formula  symmetry  case  theory  result
orthorhombic NbTa<sub>2</sub>N<sub>3</sub>  Amm2  -  PBEsol+DMFT  γ 0.468 mJ/(mol K²)
hexagonal ordered Zr<sub>0.5</sub>Ti<sub>0.5</sub>As  P-6m2  -  r2SCAN  energy above the convex hull 10 meV atom⁻¹; cohesive energy 5.21 eV atom⁻¹; electronic DOS g(E<sub>F</sub>) 0.41 per eV per atom; bare electronic specific heat coefficient γ 1.94 mJ/(mol K²); mass density 6.36 g/cm3
rhombohedral InAu<sub>2</sub>Sb  R-3m  -  r2SCAN  energy above the convex hull 66 meV atom⁻¹; cohesive energy 3.05 eV atom⁻¹; electronic DOS g(E<sub>F</sub>) 0.44 per eV per atom; bare electronic specific heat coefficient γ 4.16 mJ/(mol K²); mass density 11.41 g/cm3; formation enthalpy with spin-orbit coupling -0.098 eV atom⁻¹
monoclinic ordered Mg<sub>0.5</sub>Cd<sub>0.5</sub>Se  Cm  -  r2SCAN  linear CTE α<sub>avg</sub> (300 K) 4.169 ppm/K; average Grüneisen parameter at 300 K 0.449; heat capacity at 300 K under constant pressure 47.10 J/(mol K); S_298.15 75.48 J/(mol K)
tetragonal In<sub>12</sub>ZrLa<sub>3</sub>  P4/mmm  -  r2SCAN  energy above the convex hull 17 meV atom⁻¹; cohesive energy 3.41 eV atom⁻¹; electronic DOS g(E<sub>F</sub>) 0.44 per eV per atom; bare electronic specific heat coefficient γ 16.6 mJ/(mol K²); mass density 7.57 g/cm3
hexagonal MoCrAs<sub>4</sub>  P-6m2  (1+1) SL  PBEsol+DMFT  γ 2.688 mJ/(mol K²)
hexagonal CuKTe  P6<sub>3</sub>/mmc  -  PBEsol  softest optical mode frequency at q = 0 (negative if unstable) 41.91 cm⁻¹; linear CTE α<sub>avg</sub> (300 K) 22.64 ppm/K; linear thermal expansivity normal to the c-axis at 300 K 10.53 ppm/K; c-axis coefficient of thermal expansion (CTE) at 300 K 46.86 ppm/K; average Grüneisen parameter at 300 K 1.335; heat capacity at 300 K under constant pressure 74.73 J/(mol K)
tetragonal GaRuCa  P4/nmm  -  r2SCAN  energy above the convex hull 2 meV atom⁻¹; cohesive energy 4.13 eV atom⁻¹; electronic DOS g(E<sub>F</sub>) 0.53 per eV per atom; bare electronic specific heat coefficient γ 3.75 mJ/(mol K²); mass density 5.45 g/cm3